DFT results

- triclinic Y₁₇Bi₆InO₃₆ [No. 1]: r2SCANh magnetic moment 0.00 μB per formula unit
- monoclinic SiPN₃ [No. 9]: r²SCAN net moment per formula unit 0.00 μB
- orthorhombic Mg₂Co₂In [No. 71]: r²SCAN magnetic moment per formula unit 0.00 μB
- Zr6ReOs2 [Cmcm]: revTPSS magnetic moment 0.00 μB/formula unit
- monoclinic K₂TlCl₃ [No. 12]: r2SCAN+rVV10 total magnetic moment 0.00 μB per formula unit
- monoclinic MnTaNb₂S₆ [No. 4]: r2SCAN+rVV10 (remark: the magnetic order is undecided) net moment per formula unit 0.00 μB
- tetragonal DyPtSb [No. 119]: MGGAC net moment per formula unit 0.00 μB
- cubic TiMoCo₂ [No. 225]: WC (remark: another spin order may be lower) magnetic moment per formula unit 3.54 μB
- tetragonal LiSrSF [No. 129]: r²SCAN net magnetic moment 0.00 μB/formula unit
- triclinic MnPd₁₅AsS₁₅ [No. 1]: r²SCAN (remark: the magnetic order is undecided) magnetic moment 4.01 μB per formula unit
- hexagonal Sc₃CoIr₂Sn₃ [No. 189]: r²SCAN total spin moment per formula unit 0.00 μB
- CsCl-type CsF [Pm-3m]: r²SCAN net moment per formula unit 0.00 μB
- MnSe [P63/mmc]: RPBE (remark: not the ground state) magnetic moment per formula unit 3.95 μB
- ZrPd2Au [I4/mmm]: r²SCAN total magnetic moment per formula unit 0.00 μB
- L10 CoPt: PBEsol magnetic moment 2.19 μB/formula unit
- orthorhombic CoAuCu₄ [No. 47]: PBEsol (remark: another spin order may be lower) magnetic moment 1.58 μB/formula unit
- tetragonal PrMn₂GeSi [No. 107]: r²SCAN (remark: 4f moments left out) total spin moment 0.00 μB/formula unit
- cubic ZrRuRhGa [No. 216]: revTPSS magnetic moment 0.00 μB per formula unit
- Cs3GeTeS3 [C2/m]: r²SCAN net moment per formula unit 0.00 μB
- tetragonal HfZr [No. 123]: r²SCAN total spin moment per formula unit 0.00 μB
- tetragonal SrMn₂Sn₂ [No. 139]: PBEsol magnetic moment 0.00 μB per formula unit
- trigonal TlCoTe₂ [No. 164]: r2SCAN+rVV10 total spin moment 0.00 μB/formula unit
- trigonal LiGeReO₆ [No. 149]: r²SCAN magnetic moment per formula unit 0.00 μB
- orthorhombic Tl₂Mn₃Se₄ [No. 72]: r²SCAN magnetic moment per formula unit 0.00 μB
- monoclinic TaCrMo₄C₄ [No. 10]: r2SCAN+SOC (remark: another spin order may be lower) net moment 1.55 μB per formula unit
- Sc2NbMn5B2 [P4/mbm]: r²SCAN total spin moment 9.94 μB per formula unit
- SrMgB2O5 [P21/c]: r²SCAN total magnetic moment 0.00 μB per formula unit
- tetragonal Mn₆GePo₄ [No. 139]: r2SCAN+rVV10 net magnetic moment 0.00 μB/formula unit
- Ti3N2 [I4/mmm]: r²SCAN magnetic moment 0.00 μB/formula unit
- monoclinic Na₄Cu₅O₁₀ [No. 12]: r²SCAN total spin moment per formula unit 1.00 μB
- cubic ZrV₂O₇ [No. 205]: r²SCAN magnetic moment 0.00 μB/formula unit
- Cu2ScGaO4 [P2/m]: HSE06 magnetic moment 0.00 μB/formula unit